First-principles data

| crystal | symmetry | method | result |
|---|---|---|---|
| Rb2KLiTe2 (rubidium potassium lithium telluride) | Ibam | r²SCAN+rVV10 | hole mass (along c) 1.1 m_e; hole mass (along a) 18 m_e; hole mass (along b) 38 m_e |
| Li2MgGeO4 | Pmn21 | r2SCAN meta-GGA | hole mass (along a) 2.5 m_e; hole mass (along c) 5.2 m_e; hole mass (along b) 24 m_e |
| C7H12AgBrN2O7S | P-1 | r²SCAN+rVV10 | hole mass (at 11° from the normal to the bc plane) 11 m_e; hole mass (along [01−1]) 21 m_e; hole mass (at 11° from [011]) 48 m_e |
| NaAgSn2Br6 (sodium silver tin bromide) | R3 | r²SCAN+rVV10 | hole mass (in the ab plane) 0.99 m_e; hole mass (along c) 0.98 m_e |
| bismuthinite (bismuth trisulfide) | - | r²SCAN+rVV10 | hole mass (along b) 1.1 m_e; hole mass (along c) 1.5 m_e; hole mass (along a) 1.9 m_e |
| AgMgAlCl6 (silver magnesium aluminum chloride) | P-31c | r2SCAN meta-GGA | hole mass (in the ab plane) 1.7 m_e; hole mass (along c) 1.1 m_e |
| Cs3SrCa2F9 (cesium strontium calcium fluoride) | P-3m1 | r2SCAN meta-GGA | hole mass (in the ab plane) 9.2 m_e; hole mass (along c) 10 m_e |
| Na4MnTeO6 | C2 | r²SCAN+U | hole mass (along b) 20 m_e; hole mass (at 4° from a) 22 m_e |
| CsYZnBr6 | P312 | r²SCAN+rVV10 | hole mass (in the ab plane) 3.1 m_e |
| Cs2KPaS4 (cesium potassium protactinium sulfide) | P2/m | r²SCAN+rVV10 | hole mass (along b) 1.1 m_e; hole mass (at 6° from c) 1.2 m_e; hole mass (at 6° from the normal to the bc plane) 2.4 m_e |
| ZnMn2O8 (zinc manganese oxide) | P-3 | r²SCAN+rVV10 | hole mass (in the ab plane) 2.6 m_e; hole mass (along c) 31 m_e |
| CrZrNbO6 (chromium zirconium niobium oxide) | P4_2nm | r²SCAN+U | hole mass (in the ab plane) 5.8 m_e; hole mass (along c) 11 m_e |
| RbH2ICl8 | P-1 | r²SCAN+rVV10 | hole mass (at 3° from [1−10]) 2.0 m_e; hole mass (at 5° from [110]) 17 m_e; hole mass (at 4° from the normal to the ab plane) 46 m_e |
| HfP2S8 | P-4n2 | r²SCAN+rVV10 | hole mass (along c) 0.63 m_e |
| RbPCl6 | C2/c | r²SCAN+rVV10 | hole mass (at 16° from the normal to the ab plane) 2.2 m_e; hole mass (at 16° from a) 6.8 m_e; hole mass (along b) 7.5 m_e |
| C4H8AgBF4S2 | P-1 | r²SCAN+rVV10 | hole mass (at 2° from a) 1.3 m_e; hole mass (at 2° from the normal to the ac plane) 39 m_e |
| K2CdPt2O6 | C2/m | r2SCAN meta-GGA | hole mass (at 4° from a) 1.2 m_e; hole mass (along b) 2.4 m_e; hole mass (at 4° from the normal to the ab plane) 10 m_e |
| Li4HP5O15 | P-1 | r2SCAN meta-GGA | hole mass (at 18° from the normal to the ac plane) 11 m_e; hole mass (at 16° from the normal to the bc plane) 27 m_e |
| GeAs2Te4 | Pnma | r²SCAN+rVV10 | hole mass (along b) 0.31 m_e; hole mass (along c) 0.86 m_e; hole mass (along a) 1.1 m_e |
| K3I2Br | P-3m1 | r²SCAN+rVV10 | hole mass (in the ab plane) 1.8 m_e; hole mass (along c) 30 m_e |
| Sr2ScGaTe5 (strontium scandium gallium telluride) | Cmc2_1 | r²SCAN+rVV10 | hole mass (along b) 0.84 m_e; hole mass (along a) 0.90 m_e; hole mass (along c) 1.2 m_e |
| AlS (aluminum monosulfide) | C2/m | r²SCAN+rVV10 | hole mass (at 10° from a) 0.23 m_e; hole mass (along b) 5.3 m_e; hole mass (at 10° from the normal to the ab plane) 8.4 m_e |
| HgGa2Te2S2 | C2 | r²SCAN+rVV10 | hole mass (at 11° from a) 0.17 m_e; hole mass (along b) 0.81 m_e; hole mass (at 11° from the normal to the ab plane) 1.5 m_e |
| BaMgB2O5 | C2 | r2SCAN meta-GGA | hole mass (at 2° from [10−1]) 2.2 m_e; hole mass (along b) 2.4 m_e; hole mass (at 24° from [101]) 27 m_e |
| NaBeInCl4 (sodium beryllium indium chloride) | P2_1/m | r²SCAN+rVV10 | hole mass (normal to the ab plane) 0.80 m_e; hole mass (along b) 0.99 m_e; hole mass (along a) 2.5 m_e |
| TlPdIO6 | P312 | r2SCAN meta-GGA | hole mass (in the ab plane) 1.4 m_e; hole mass (along c) 0.40 m_e |
| K2NiF4-type C2S | - | r2SCAN meta-GGA | hole mass (in the ab plane) 0.90 m_e; hole mass (along c) 5.3 m_e |
| CaMnSn2Br8 | P2/m | r²SCAN+U+rVV10 | hole mass (at 19° from [101]) 0.44 m_e; hole mass (at 22° from [10−1]) 1.6 m_e; hole mass (along b) 9.3 m_e |
| InV(PO4)2 | C2/m | r²SCAN+U | hole mass (at 5° from the normal to the bc plane) 8.7 m_e; hole mass (along b) 18 m_e |
| Ba2Zn2As2O | P6_3/mmc | r2SCAN meta-GGA | hole mass (in the ab plane) 0.37 m_e; hole mass (along c) 1.1 m_e |
| AgMg2GaS4 (silver magnesium gallium sulfide) | I-42m | r2SCAN meta-GGA | hole mass (in the ab plane) 2.3 m_e; hole mass (along c) 6.1 m_e |
| Rb2KNaO2 (rubidium potassium sodium oxide) | Ibam | r2SCAN meta-GGA | hole mass (along a) 2.9 m_e; hole mass (along c) 7.7 m_e; hole mass (along b) 17 m_e |